BEEF-vdW predicts that hexagonal ScTi3N4 in P63/mmc (on the lattice of YTi3N4) has a D(E) averaged from about 0.4 eV below to about 0.4 eV above EF of 0.410 states/eV per atom. rev-vdW-DF2 gives monoclinic Pd4InGaAl4 in C2/m a D(E) averaged from about 0.4 eV below to about 0.4 eV above EF of 0.257 states/eV per atom. vdW-DF2 predicts that Ag at the Sn position in Cu3Au-type Pt3Sn (1 in 8) has a D(E) averaged from about 0.4 eV below to about 0.4 eV above EF of 0.586 states/eV per atom. r2SCAN+rVV10 gives monoclinic Hf6VMoSi4 in C2/m (remark: doubtful: the average over energy may be far from the value at the Fermi level itself, and can even change the other way) a D(E) averaged from about 0.4 eV below to about 0.4 eV above EF of 0.608 states/eV per atom. HSE06 predicts that monoclinic MgScPt in P21/m has a D(E) averaged from about 0.4 eV below to about 0.4 eV above EF of 0.455 states/eV per atom. r2SCAN+rVV10 gives Pd at the Co position (next to 8 Si) in tetragonal VCo3Si5 in I-4m2 (1 in 12) a D(E) averaged from about 0.4 eV below to about 0.4 eV above EF of 0.286 states/eV per atom. PBEsol gives Ag at the Cd position in tetragonal CdBi2 in I4122 (1 in 8) a D(E) averaged from about 0.4 eV below to about 0.4 eV above EF of 0.374 states/eV per atom. r2SCAN+SOC gives In at the Ge position in tetragonal WGe2 in I4/mmm (1 in 18) a D(E) averaged from about 0.4 eV below to about 0.4 eV above EF of 0.253 states/eV per atom. r²SCAN predicts that tetragonal Mg2WRh3 in P4/mmm has a D(E) averaged from about 0.4 eV below to about 0.4 eV above EF of 0.577 states/eV per atom. HSE12s predicts that Cu substituting for Ga in LaAu5Ga2Sn in P4/mmm (1 in 8) has a D(E) averaged from about 0.4 eV below to about 0.4 eV above EF of 0.343 states/eV per atom. r²SCAN predicts that tetragonal BaLaLuO2 in P4/mmm (1 + 1 superlattice) has a D(E) averaged from about 0.4 eV below to about 0.4 eV above EF of 0.656 states/eV per atom. vdW-DF2 gives tetragonal NpOs2Si2 in I4/mmm a D(E) averaged from about 0.4 eV below to about 0.4 eV above EF of 1.002 states/eV per atom, a spin polarization near the Fermi level of 45.08 % and a largest on-site spin moment of 3.422 Bohr magnetons. HSE06 gives Pt at the Ir position in cubic Sr2Ca6Ir in Fm-3m (1 in 4) a D(E) averaged from about 0.4 eV below to about 0.4 eV above EF of 0.760 states/eV per atom. PBEsol gives monoclinic Hf6PdCu in C2/m a D(E) averaged from about 0.4 eV below to about 0.4 eV above EF of 0.840 states/eV per atom. GAM predicts that orthorhombic CoNiPdInSb in Pmc21 (2 + 2 superlattice) has a D(E) averaged from about 0.4 eV below to about 0.4 eV above EF of 0.735 states/eV per atom and a spin polarization near the Fermi level of -21.85 %. WC gives cubic CuAu3In8 in Pm-3m a D(E) averaged from about 0.4 eV below to about 0.4 eV above EF of 0.324 states/eV per atom.